Simulation summary

crystal  space group  system  functional  remark  result  experiment
argutite (germanium dioxide)  -  Ga-for-Ge substitution  HSE  shallow levels aren't counted  highest stable charge 0 e; lowest stable charge -1 e  -
tetragonal TiRh  -  -  r2SCAN+D3  -  formation energy -0.80 eV per atom  TiRh (phase not stated): formation enthalpy -143 kJ/mol (calorimetry at 1400 K, high-temperature mixing calorimetry)
(001)-oriented Ni₇PdSi₈ surface  P-1  no spin  r²SCAN  -  work function 4.79 eV  -
NiSb2O4  P42/mbc  121Sb Mössbauer spectrum  r²SCAN  -  isomer shift against InSb (Sb) -2.68 mm/s; quadrupole coupling (Sb) 16.76 mm/s; field gradient Vzz (Sb) -38.2 ×10²¹ V/m²; field gradient's asymmetry (Sb) 0.14  -
bixbyite In2O3  Ia-3  N on O's site next to a vacancy of O  HSE  the host may rearrange around N_O–v_O(+4)  net spin moment (charge +4) 1 μB  -
ScPd in contact with c-BN(110)  -  -  r²SCAN  -  interface energy 2.51 J/m²  -
HgGa4P4Se  R3m  -  r²SCAN  -  mean on site force constant (Hg) 92 N/m; mean on site force constant (Ga) 165 N/m; mean on site force constant (P) 193 N/m; mean on site force constant (Se) 127 N/m  -
ordered K₀.₂Na₀.₈Br  R-3m  on the lattice of KNa4Cl5  PET-MAD-S 1.6 (machine-learned potential)  -  lowest optical phonon at the zone centre (negative if imaginary) 56.23 cm⁻¹  -
ordered Cs₀.₅Rb₀.₅ReO₄  R-3m  -  r²SCAN  -  hole mass (in the ab plane) 10 m_e; hole mass (along c) 3.6 m_e  -
stannite copper cadmium tin sulfide  I-42m  +2.4% uniaxial strain along [001], other dimensions held  r²SCAN  -  computed band gap 0.22 eV  unstrained Cu2CdSnS4 (I-42m): optical gap 1.37 eV
Th5AuSiAs3  Imm2  -  r2SCAN+rVV10  -  volume 27.3 Å³ per atom  -
Mn₂TiWO₆  P1  -  r2SCAN+U  -  density 6.40 g/cm³; energy above competing phases 72 meV/atom  -
cubic ZrN(100) with a tetragonal TeO₂(101) overlayer  -  -  r2SCAN+rVV10  an idealized interface; this method failed its lab check  inverse interface capacitance with relaxed ions -0.5 m²/F; added equivalent oxide thickness with relaxed ions -0.2 Å  -
Mg₄MnSe₅  Cm  -  r2SCAN+rVV10 and HSE06  -  largest shear thickness coupling k2 3.4 %; largest clamped film e31f 0.24 C/m²; largest harvesting figure 0.94 GPa  -
WSeS  Pnnm  -  r²SCAN  -  volume 20.4 Å³ per atom  -
CeBC  P2₁2₁2₁  -  r²SCAN  -  volume 14.3 Å³ per atom  -